1. Mn2PaTaO8 (space group Imm2): HSE06 theoretical smallest direct gap 1.90 eV, theoretical E$_g$^SOC 1.77 eV
2. C$_6$H$_6$FeN$_3$O$_2$S (space group P$\bar{1}$, no. 2): HSE06 theoretical smallest direct gap 2.41 eV, theoretical E$_g$^SOC 2.36 eV
3. SrO2 (space group P1): r²SCANh theoretical smallest direct gap 4.74 eV, ρ$_{calc}$ 4.35 g/cm³, ΔE vs. competing phases 249 meV/atom; vs experiment: SrO2 (tetragonal, I4/mmm): density 4.78 g/cm³ (298 K)
4. RbWAsO$_6$ (space group P312, no. 149): HSE06 theoretical smallest direct gap 3.39 eV, theoretical E$_g$^SOC 3.36 eV, theoretical lowest direct energy gap with spin–orbit effects 3.37 eV
5. Tl2BaRuF8 (space group P2/m): r²SCAN theoretical smallest direct gap 0.90 eV, theoretical E$_g$^SOC 0.86 eV
6. RbSrIrCl$_6$ (space group P312, no. 149): HSE06 theoretical smallest direct gap 3.78 eV, theoretical E$_g$^SOC 3.58 eV, theoretical lowest direct energy gap with spin–orbit effects 3.58 eV
7. La$_2$S$_3$ (space group Pnma, no. 62): HSE06 theoretical smallest direct gap 1.73 eV, theoretical E$_g$^SOC 1.69 eV; vs experiment: La2S3 (phase not stated): band gap 2.7 eV; La2S3 (γ, Th3P4-defect structure, I-43d): optical gap 2.9 eV
8. CaCrB$_3$O$_7$ (space group Cmme, no. 67): HSE06 theoretical smallest direct gap 4.59 eV
9. KCaAsS$_4$ (space group P2$_1$/m, no. 11): r²SCAN+rVV10 theoretical smallest direct gap 2.37 eV
10. C$_{14}$H$_{18}$Cu$_2$N$_2$O$_{14}$ (space group P$\bar{1}$, no. 2): r²SCAN+rVV10 theoretical smallest direct gap 1.47 eV
11. Ba$_4$Te$_3$Br$_2$ (space group C2/m, no. 12): HSE06 theoretical smallest direct gap 3.08 eV, theoretical E$_g$^SOC 2.62 eV, theoretical lowest direct energy gap with spin–orbit effects 2.86 eV
12. InAsO$_4$ (space group Cmcm, no. 63): HSE06 theoretical smallest direct gap 3.67 eV, theoretical E$_g$^SOC 3.49 eV
13. HfZr$_2$N$_4$ (space group Pnma, no. 62): r²SCAN theoretical smallest direct gap 1.42 eV
14. Tl$_9$InTe$_6$ (space group I4/m, no. 87): HSE06 theoretical smallest direct gap 0.71 eV
15. Al(SO$_4$)(OH) (space group C2/c, no. 15): r²SCAN theoretical smallest direct gap 6.98 eV
16. LaIn(AsO$_4$)$_2$ (space group I$\bar{4}$, no. 82): HSE06 theoretical smallest direct gap 3.76 eV, theoretical E$_g$^SOC 3.75 eV
17. Cs$_2$NaIrF$_6$ (space group Fm$\bar{3}$m, no. 225): HSE06 theoretical smallest direct gap 4.46 eV, theoretical E$_g$^SOC 4.16 eV, theoretical lowest direct energy gap with spin–orbit effects 4.16 eV
18. C$_4$H$_5$CdN$_3$O$_6$ (space group P2$_1$/c, no. 14): HSE06 theoretical smallest direct gap 5.25 eV, theoretical E$_g$^SOC 5.25 eV
19. Y6IrO12 (space group R-3): GW (G₀W₀@r²SCAN) theoretical smallest direct gap 2.15 eV, quasi-particle pole strength at the valence band top 0.72, quasiparticle renormalization factor Z at the CBM 0.71
20. ruarsite (RuAsS) (space group P21/c): HSE06+D3 theoretical smallest direct gap 2.08 eV, theoretical E$_g$^SOC 1.60 eV, ρ$_{calc}$ 7.48 g/cm³, ΔE vs. competing phases 24 meV/atom; vs experiment: optical gap 1.2 eV (arsenopyrite type, 298 K, approximate, diffuse reflectance), density 7.08 g/cm³ (ruarsite)
21. Ra$_2$AcBiO$_6$ (space group R$\bar{3}$, no. 148): HSE06 theoretical smallest direct gap 3.85 eV, theoretical E$_g$^SOC 3.12 eV, theoretical lowest direct energy gap with spin–orbit effects 3.89 eV
22. CsFe$_4$Se$_4$ (space group Amm2, no. 38): r²SCAN theoretical smallest direct gap 0.28 eV
23. Cs$_2$ZnSn$_3$Se$_8$ (space group P2$_1$2$_1$2$_1$, no. 19), geometry optimized at the r²SCAN+rVV10 level: B3LYP (remark: it relaxed far from the starting structure) theoretical smallest direct gap 2.31 eV; vs experiment: band gap 2.12 eV (orthorhombic)
24. GaAl$_4$As$_5$ (space group R3m, no. 160): HSE06 theoretical smallest direct gap 2.02 eV